First-principles data

DFT (r2SCAN) gives CuNi2Zn4 (I4/mmm) a density of electronic states at ε_F of 0.35 per eV per atom.